DFT results

DFT-LDA gives Al2SnSe [No. 122] a unit cell volume (Z = 4) of 413.5 Å³. SOGGA predicts that V2AlC MAX phase has a cell volume V (Z = 2) of 93.04 Å³.